First-principles data

We ran r2SCAN on PtTe5 in P2/m and found that its density is 7.65 g/cm³, its energy above competing phases is 43 meV/atom, its cohesive energy is 3.01 eV/atom and its states at Fermi level is 0.23 per eV per atom.
When Ni9SnGe2 in P4/mmm is calculated with r2SCAN, the net spin moment (with spin-orbit coupling) is 0.52 μB per formula unit.
We ran r2SCAN on ULi3S4 in No. 13 and found that its electron density of states mass is 15 m_e, its effective density of conduction states at 300 K is 1.5e+21 per cm³, its distance to the next conduction band of its spin is 0.00 eV, its hole density of states mass is 26 m_e, its effective density of valence states at 300 K is 3.4e+21 per cm³ and its distance to the next valence band of its spin is 0.00 eV.
When the (110) facet of elpasolite-type AlNaCs2F6 (12.1 Å thick film) is calculated with BEEF-vdW, the surface electron affinity is 2.44 eV.
When MoWZn2N4 in No. 187 is calculated with r2SCAN (remark: signs depend on the cell's orientation), the Pockels coefficient (r22) is 0.11 pm/V.
We ran r2SCAN on Sc2SiSe in No. 123 and found that its mean Bader basin volume (Sc) is 11.4 Å³, its mean Bader basin volume (Si) is 30.3 Å³ and its mean Bader basin volume (Se) is 28.4 Å³.
We ran PBEsol+DMFT at 600 K with no U on the anions, paramagnetic, at long wavelengths on WFeO3N in No. 2 (double counting: following, bands: pbesol, kelvin: 600, wavelength: 633) and found that its long-wave refractive index by DMFT is 2.77.
When the (110) facet of L21 AlPd2Ti (15.3 Å thick film) is calculated with PBEsol, the work function is 4.36 eV.
When YbAsO4 in I41/amd (-3% uniaxial strain along [001]) is calculated with PBEsol (remark: 4f levels left out), the theoretical smallest direct gap is 3.880 eV.
We ran r²SCAN with spin–orbit coupling on Sn2PbBr6 in No. 166 and found that its valence spin splitting is 0.00 meV, its valence spin splitting coefficient α is 0.00 eV Å, its conduction spin splitting is 0.00 meV and its conduction spin splitting coefficient α is 0.00 eV Å.
When Bi2Se3/HfNBr bilayer is calculated with r²SCAN+rVV10 with HSE06 band edges (remark: this method failed a lab check: barrier for holes), the hole barrier from the lower sheet into the upper is -0.667 eV.
When RhFeBaP2 in No. 119 is calculated with r2SCAN, the log moment slope with log volume is 1.21 and the hydrostatic bulk modulus is 74.8 GPa.
When the (01-15) facet of Sc4N3 in No. 166 is calculated with r2SCAN, the work function is 2.88 eV.
When the (111) facet of AlY3 in No. 221 is calculated with r2SCAN (remark: on (111), next to Y), the barrier to splitting adsorbed NH3 in r2SCAN is 0.70 eV, the transition-state energy for splitting NH3 in r2SCAN is -0.21 eV and the energy of NH3's fragments side by side in r2SCAN is -2.95 eV.
We ran r²SCAN+rVV10 on the 121Sb Mössbauer spectrum of BiSnBa2Sb in No. 59 and found that its isomer shift against InSb (Sb) is -0.24 mm/s, its quadrupole coupling (Sb) is -14.71 mm/s, its field gradient Vzz (Sb) is 33.5 ×10²¹ V/m² and its field gradient's asymmetry (Sb) is 0.47.
We ran r2SCAN on BaAgGa in C2/m and found that its interband ε2 (3 eV) is 9.5 and its interband ε2 (5 eV) is 5.3.
We ran r2SCAN on Ba2BO3Br in No. 164 (at a temperature of 300 K) and found that its frequency below which heat is carried in 100 nm grains (50%) is 49 cm-1 and its frequency below which heat is carried in 100 nm grains (90%) is 135 cm-1.
We ran r2SCAN on TaZrCN in No. 123 and found that its volume is 11.6 Å³ per atom.
When Y2Mn2Ga2B in C2/m (+1% biaxial strain in the (100) plane, other dimensions held) is calculated with PBEsol, the density of states within about 0.2 eV of the Fermi level is 0.625 states/eV per atom, the energy relative to the unstrained cell is 2.683 meV/atom and the mean in-plane stress, positive in tension is 2.521 GPa.
We ran r2SCAN on Fe2AsP3 in No. 6 and found that its largest Pockels coefficient is 1.65 pm/V, its largest n3r is 143 pm/V and its largest n3r over the permittivity along the field is 4.88 pm/V.
When rhabdophane-type lanthanum(III) phosphate is calculated with r2SCAN, the hole Frohlich coupling is 7.59 and the mean longitudinal polar phonon is 58 meV.
When MgMo3S4 in P-1 is calculated with r²SCAN+rVV10, the net moment is 0.00 μB per atom.
When H on O's site in monoclinic ZrO2 in P21/c (site 4e at 0.43 0.17 0.66) is calculated with r²SCAN with HSE06 band edges, the emission width at 300 K (hole capture at charge 0) is 0.59 eV.
We ran r2SCAN on Zr5Si2Sb in No. 140 and found that its nearest neighbours (Si–Si) is 2.56 Å, its nearest neighbours (Zr–Si) is 2.74 Å and its nearest neighbours (Zr–Sb) is 2.99 Å.
We ran r2SCAN on Au3LaCa in No. 63 and found that its field gradient Vzz (Ca) is 0.49 ×10²¹ V/m², its field gradient's asymmetry (Ca) is 0.24, its quadrupole coupling size (Ca) is 0.484 MHz, its highest NQR line (Ca) is 0.103 MHz and its field gradient Vzz (La) is -3.65 ×10²¹ V/m².
When Pt2VS6 in No. 148 (spins antiparallel between neighbouring (10-11) planes) is calculated with mBEEF, the largest spin moment on one atom is 1.302 μB.
When RhCoTeO6 in No. 163 is calculated with r²SCAN+U, the states at the Fermi level per eV per atom of its element (Co 3d) is 0.30, the states at the Fermi level per eV per atom of its element (Rh 4d) is 1.70, the states at the Fermi level per eV per atom of its element (Te 5s) is 0.017, the states at the Fermi level per eV per atom of its element (Te 5p) is 0.029 and the states at the Fermi level per eV per atom of its element (O 2p) is 0.29.
When Li2CsBr2Cl in No. 63 is calculated with r²SCAN+rVV10 shifted to the HSE06 gap, the refractive index at long wavelengths is 1.67, the electronic permittivity is 2.77, the refractive index at 589 nm is 1.69, the birefringence at long wavelengths is 0.014, the birefringence at 589 nm is 0.015 and the Abbe number is 42.
When a nanosheet of Hf3S3Se2Te in No. 146 (layer count 1) is calculated with HSE06+D3, the cleavage energy is 0.24 J/m².
When n-type carriers in WC-type niobium(III) nitride is calculated with r²SCAN with spin–orbit coupling (remark: The undoped crystal's own electrons and holes change the coefficient by 10 μV/K or more up to 10²¹ per cm³ at 300 K, up to 10²¹ at 600 K and up to 10²¹ at 900 K, and the second set's often at heavier doping and lower temperature too. Those values, of which some even have their sign reversed, hang on the overlap, and on giving electrons and holes the same relaxation time. r2SCAN can close a real gap. HSE06 gives these bands no gap), the Seebeck coefficient at 300 K (doping 1e+18 per cm³) is 29 μV/K, the Seebeck coefficient at 300 K (doping 1e+19 per cm³) is 29 μV/K, the Seebeck coefficient at 300 K (doping 1e+20 per cm³) is 26 μV/K and the Seebeck coefficient at 300 K (doping 1e+21 per cm³) is -21 μV/K.
We ran r2SCAN on BaSi6N8 in Imm2 and found that its mean phonon frequency (Ba) is 89 cm-1, its mean phonon frequency (Si) is 523 cm-1 and its mean phonon frequency (N) is 645 cm-1.
When I-42d SiO2(110) on I4/mmm Sm2O2Te(101) is calculated with r²SCAN+rVV10, the shortest distance across is 1.64 Å.